DFT results

- KTaF$_{6}$ (P4$_{2}$/mcm, tetragonal): DFT-r2SCAN cell volume V (Z = 2) 268.0 Å³
- Cd$_{4}$SSe$_{3}$ (R3m, rhombohedral): HISS unit cell volume (hexagonal axes) 662.2 Å³, number of formula units Z 3
- LuF3 (P-3m1): PET-MAD-S 1.6 (machine-learned potential) unit cell volume 54.90 Å³, number of atoms in the cell 4
- zinc-blende CdSe (F-43m): DFT-r2SCAN unit cell volume 230.9 Å³, number of formula units Z 4
- perovskite SrGeO$_{3}$: DFT-r2SCAN conventional cell volume 55.00 Å³, number of formula units Z 1
- Ra$_{2}$Ge (Pnma, orthorhombic): DFT-HSE06 unit cell volume 519.4 Å³, number of formula units Z 4
- Ta$_{2}$WMn (P4/mmm, tetragonal): MACE-MPA-0 (machine-learned potential) volume of the conventional unit cell (Z = 1) 63.47 Å³, volume per atom 15.87 Å³
- calomel (HgCl): rev-vdW-DF2 unit-cell volume (8 atoms) 220.5 Å³, volume per atom 27.57 Å³
- VCr$_{3}$ (Immm, orthorhombic): HSE12s unit-cell volume (Z = 2) 91.25 Å³
- SrPd5 (P6/mmm): DFT-PBEsol unit cell volume (Z = 1) 108.4 Å³
- ZrNb6 (R-3): DFT-r2SCAN volume of the conventional unit cell (hexagonal axes) 391.2 Å³, number of atoms in the cell 21
- Pd$_{3}$Ga$_{2}$ (I4/mmm, tetragonal): DFT-PBEsol cell volume V (Z = 2) 143.3 Å³